YSeF (yttrium fluoroselenide) (No. 11), fluorine self-interstitial, at the allowed chemical potentials that minimize its formation energy
functional: r²SCAN with HSE06 band edges
remark: further charges may be stable
defect formation energy E^f for a mid-gap Fermi level: 1.22 eV

BaTa₂V₂O₁₁ (No. 166), vacant barium site, at the allowed chemical potentials that minimize its formation energy
functional: r²SCAN with HSE06 band edges
remark: By its imaginary polar vibration the perfect crystal would distort at 0 K, and these numbers are for the undistorted form
defect formation energy E^f for a mid-gap Fermi level: 1.59 eV

Ag2GeTe2S (Cmc21), N on Te's site, in the growth that favours it most
functional: r²SCAN+rVV10 with HSE06 band edges
defect formation energy E^f for a mid-gap Fermi level: 3.10 eV

Sb₂Se₃ (antimony selenide) (No. 12), substitutional tellurium impurity at the antimony site, 4i site at (0.3, 0, 0.86), under the growth conditions most favorable for the defect
functional: r²SCAN+rVV10 with HSE06 band edges
remark: further charges may be stable
defect formation energy E^f for a mid-gap Fermi level: 0.41 eV

BiIn₂Se₄ (No. 126), substitutional bromine impurity at the selenium site, at the allowed chemical potentials that minimize its formation energy
functional: r²SCAN+rVV10 with HSE06 band edges
remark: further charges may be stable
defect formation energy E^f for a mid-gap Fermi level: 0.55 eV

Sr₃AlSb₃ (No. 64), vacant antimony site, 16g position, fractional coordinates 0.16, 0.21, 0.62, growth environment where the defect forms most readily
functional: r²SCAN+rVV10 with HSE06 band edges
remark: further charges may be stable
defect formation energy E^f for a mid-gap Fermi level: 1.71 eV

SrLuCuS₃ (No. 63), vacant strontium site, at the allowed chemical potentials that minimize its formation energy
functional: r²SCAN with HSE06 band edges
remark: further charges may be stable
defect formation energy E^f for a mid-gap Fermi level: 0.09 eV

t-zirconia, substitutional nitrogen impurity at the oxygen site, at the allowed chemical potentials that minimize its formation energy
functional: r²SCAN with HSE06 band edges
remark: further charges may be stable
defect formation energy E^f for a mid-gap Fermi level: 1.39 eV